Calculated properties

NbK₃S₄ (#62) / r²SCAN+rVV10 / n-type DOS effective mass 2.9 mₑ / N_c at 300 K 1.2e+20 cm⁻³ / energy separation to the next conduction band 0.02 eV / hole eff. mass 2.6 mₑ / m_h* (DOS) 2.4 mₑ / effective valence band density of states (300 K) 9.4e+19 cm⁻³
Ti₂PbCaO₆ (#38) / r2SCAN / n-type DOS effective mass 3.2 mₑ / N_c at 300 K 1.5e+20 cm⁻³ / energy separation to the next conduction band 1.12 eV / hole eff. mass 1.2 mₑ / m_h* (DOS) 2.9 mₑ / effective valence band density of states (300 K) 1.2e+20 cm⁻³
FrRb3Au4 (R-3m) / r2SCAN / n-type DOS effective mass 0.63 mₑ / N_c at 300 K 1.2e+19 cm⁻³ / energy separation to the next conduction band 2.10 eV / hole eff. mass 0.23 mₑ / m_h* (DOS) 0.21 mₑ / effective valence band density of states (300 K) 2.5e+18 cm⁻³
MnAgNaBr₄ (#74) / r²SCAN+U+rVV10 / n-type DOS effective mass 0.34 mₑ / N_c at 300 K 4.9e+18 cm⁻³ / ΔE to next CB (same spin) 0.65 eV / hole eff. mass 3.1 mₑ / m_h* (DOS) 7.2 mₑ / effective valence band density of states (300 K) 4.9e+20 cm⁻³
C₇H₁₂O₆ (#4) / r²SCAN+rVV10 / n-type DOS effective mass 8.1 mₑ / N_c at 300 K 5.8e+20 cm⁻³ / energy separation to the next conduction band 0.00 eV / hole eff. mass 7.0 mₑ / m_h* (DOS) 6.6 mₑ / effective valence band density of states (300 K) 4.3e+20 cm⁻³
CuTlF₅ (#15) / r2SCAN / n-type DOS effective mass 14 mₑ / N_c at 300 K 1.2e+21 cm⁻³ / ΔE to next CB (same spin) 0.00 eV / hole eff. mass 5.1 mₑ / m_h* (DOS) 9.5 mₑ / effective valence band density of states (300 K) 7.4e+20 cm⁻³
Al₂GeSe₄ (#66) / r2SCAN / n-type DOS effective mass 2.2 mₑ / N_c at 300 K 8.1e+19 cm⁻³ / energy separation to the next conduction band 0.00 eV / hole eff. mass 0.57 mₑ / m_h* (DOS) 0.86 mₑ / effective valence band density of states (300 K) 2e+19 cm⁻³
ZrBa₆S₈ (#225) / r²SCAN+rVV10 / n-type DOS effective mass 1.6 mₑ / N_c at 300 K 4.9e+19 cm⁻³ / energy separation to the next conduction band 0.00 eV / hole eff. mass 1.4 mₑ / m_h* (DOS) 5.2 mₑ / effective valence band density of states (300 K) 3e+20 cm⁻³
InLaBa₂Te₄ (#10) / r²SCAN+rVV10 / n-type DOS effective mass 0.67 mₑ / N_c at 300 K 1.4e+19 cm⁻³ / energy separation to the next conduction band 1.19 eV / hole eff. mass 0.43 mₑ / m_h* (DOS) 0.44 mₑ / effective valence band density of states (300 K) 7.3e+18 cm⁻³
Na₂CsBS₃ (#59) / r²SCAN+rVV10 / n-type DOS effective mass 3.2 mₑ / N_c at 300 K 1.4e+20 cm⁻³ / energy separation to the next conduction band 0.11 eV / hole eff. mass 1.3 mₑ / m_h* (DOS) 1.9 mₑ / effective valence band density of states (300 K) 6.4e+19 cm⁻³
Na₅NiO₅C (#25) / r²SCAN+U / n-type DOS effective mass 0.80 mₑ / N_c at 300 K 1.8e+19 cm⁻³ / ΔE to next CB (same spin) 0.68 eV / m_h* (DOS) 19 mₑ / effective valence band density of states (300 K) 2e+21 cm⁻³ / VB1–VB2 splitting in the spin channel of the VBM 0.46 eV
erbium aluminium borate (ErAl₃(BO₃)₄) (#155) / r2SCAN / n-type DOS effective mass 4.9 mₑ / N_c at 300 K 2.7e+20 cm⁻³ / energy separation to the next conduction band 0.49 eV
AlLiK₂H₆ (#166) / r2SCAN / n-type DOS effective mass 0.46 mₑ / N_c at 300 K 7.8e+18 cm⁻³ / energy separation to the next conduction band 0.96 eV / hole eff. mass 0.81 mₑ / m_h* (DOS) 1.9 mₑ / effective valence band density of states (300 K) 6.6e+19 cm⁻³
Sc₃SeBr₄Cl₃ (#156) / r²SCAN+rVV10 / n-type DOS effective mass 6.0 mₑ / N_c at 300 K 3.7e+20 cm⁻³ / energy separation to the next conduction band 0.00 eV / hole eff. mass 2.4 mₑ / m_h* (DOS) 5.5 mₑ / effective valence band density of states (300 K) 3.3e+20 cm⁻³
C₈H₁₃ClN₂O₄Pd (#11) / r²SCAN+rVV10 / n-type DOS effective mass 17 mₑ / N_c at 300 K 1.8e+21 cm⁻³ / energy separation to the next conduction band 0.00 eV / hole eff. mass 22 mₑ / m_h* (DOS) 16 mₑ / effective valence band density of states (300 K) 1.6e+21 cm⁻³
NbTaMnO₆ (#18) / r²SCAN+U / n-type DOS effective mass 10 mₑ / N_c at 300 K 8e+20 cm⁻³ / ΔE to next CB (same spin) 0.00 eV / energy distance to the bottom of the conduction band of opposite spin 0.01 eV / hole eff. mass 18 mₑ / m_h* (DOS) 9.7 mₑ
SnCoAc₂O₆ (#12) / r²SCAN+U / n-type DOS effective mass 0.89 mₑ / N_c at 300 K 2.1e+19 cm⁻³ / ΔE to next CB (same spin) 0.04 eV / hole eff. mass 1.0 mₑ / m_h* (DOS) 1.8 mₑ / effective valence band density of states (300 K) 6.1e+19 cm⁻³
Br₃Cl (#2) / r²SCAN+rVV10 / n-type DOS effective mass 3.4 mₑ / N_c at 300 K 1.6e+20 cm⁻³ / energy separation to the next conduction band 0.15 eV / hole eff. mass 2.3 mₑ / m_h* (DOS) 3.5 mₑ / effective valence band density of states (300 K) 1.7e+20 cm⁻³
ordered Cs₀.₄Rb₀.₆Br (#12) / r²SCAN+rVV10 / n-type DOS effective mass 0.41 mₑ / N_c at 300 K 6.6e+18 cm⁻³ / energy separation to the next conduction band 1.11 eV / hole eff. mass 4.5 mₑ / m_h* (DOS) 5.1 mₑ / effective valence band density of states (300 K) 2.9e+20 cm⁻³
C₁₁H₁₄AuCl₄NOS (#2) / r²SCAN+rVV10 / n-type DOS effective mass 12 mₑ / N_c at 300 K 1e+21 cm⁻³ / energy separation to the next conduction band 0.07 eV / hole eff. mass 45 mₑ / m_h* (DOS) 13 mₑ / effective valence band density of states (300 K) 1.2e+21 cm⁻³
Tl₂RbClF₂ (#11) / r²SCAN+rVV10 / n-type DOS effective mass 1.4 mₑ / N_c at 300 K 4.2e+19 cm⁻³ / energy separation to the next conduction band 0.34 eV / hole eff. mass 1.5 mₑ / m_h* (DOS) 1.9 mₑ / effective valence band density of states (300 K) 6.7e+19 cm⁻³
Li2HfS3 (C2/c) / r2SCAN / n-type DOS effective mass 0.56 mₑ / N_c at 300 K 1e+19 cm⁻³ / energy separation to the next conduction band 1.10 eV / hole eff. mass 0.65 mₑ / m_h* (DOS) 0.74 mₑ / effective valence band density of states (300 K) 1.6e+19 cm⁻³
BiGd₃O₇ (#63) / r2SCAN / n-type DOS effective mass 0.69 mₑ / N_c at 300 K 1.4e+19 cm⁻³ / ΔE to next CB (same spin) 0.94 eV / hole eff. mass 2.1 mₑ / m_h* (DOS) 2.7 mₑ / effective valence band density of states (300 K) 1.1e+20 cm⁻³
C₈H₁₀Br₂N₆O₂Zn (#2) / r²SCAN+rVV10 / n-type DOS effective mass 9.1 mₑ / N_c at 300 K 6.9e+20 cm⁻³ / energy separation to the next conduction band 0.00 eV / hole eff. mass 10 mₑ / m_h* (DOS) 8.2 mₑ / effective valence band density of states (300 K) 5.9e+20 cm⁻³
CuDyPbSe₃ (#62) / r2SCAN / n-type DOS effective mass 2.6 mₑ / N_c at 300 K 1e+20 cm⁻³ / energy separation to the next conduction band 0.00 eV / hole eff. mass 0.91 mₑ / m_h* (DOS) 1.2 mₑ / effective valence band density of states (300 K) 3.3e+19 cm⁻³
double perovskite IrMgPr₂O₆ / r2SCAN / n-type DOS effective mass 3.7 mₑ / N_c at 300 K 1.8e+20 cm⁻³ / ΔE to next CB (same spin) 0.00 eV / energy distance to the bottom of the conduction band of opposite spin 2.68 eV / hole eff. mass 3.8 mₑ / m_h* (DOS) 3.7 mₑ
KNaSmTaO5 (P4/nmm) / r2SCAN / n-type DOS effective mass 0.96 mₑ / N_c at 300 K 2.4e+19 cm⁻³ / energy separation to the next conduction band 0.75 eV / hole eff. mass 1.7 mₑ / m_h* (DOS) 3.1 mₑ / effective valence band density of states (300 K) 1.4e+20 cm⁻³
CdBaOS (#186) / r2SCAN / n-type DOS effective mass 0.29 mₑ / N_c at 300 K 4e+18 cm⁻³ / energy separation to the next conduction band 0.44 eV / hole eff. mass 3.5 mₑ / m_h* (DOS) 7.0 mₑ / effective valence band density of states (300 K) 4.6e+20 cm⁻³
Ga₂Cs₂As₂O₇ (#44) / r2SCAN / n-type DOS effective mass 1.8 mₑ / N_c at 300 K 5.8e+19 cm⁻³ / energy separation to the next conduction band 0.76 eV / hole eff. mass 3.7 mₑ / m_h* (DOS) 10 mₑ / effective valence band density of states (300 K) 8.3e+20 cm⁻³
Ca8N4S (F-43m) / r2SCAN / n-type DOS effective mass 4.0 mₑ / N_c at 300 K 2e+20 cm⁻³ / energy separation to the next conduction band 0.47 eV / hole eff. mass 2.6 mₑ / m_h* (DOS) 9.0 mₑ / effective valence band density of states (300 K) 6.8e+20 cm⁻³
C₁₂H₈CaN₂O₆ (#14) / r²SCAN+rVV10 / n-type DOS effective mass 2.8 mₑ / N_c at 300 K 1.2e+20 cm⁻³ / energy separation to the next conduction band 0.06 eV / hole eff. mass 4.5 mₑ / m_h* (DOS) 4.0 mₑ / effective valence band density of states (300 K) 2e+20 cm⁻³
CdCa₂SbP (#36) / r²SCAN+rVV10 / n-type DOS effective mass 0.62 mₑ / N_c at 300 K 1.2e+19 cm⁻³ / energy separation to the next conduction band 0.78 eV / hole eff. mass 0.26 mₑ / m_h* (DOS) 0.31 mₑ / effective valence band density of states (300 K) 4.3e+18 cm⁻³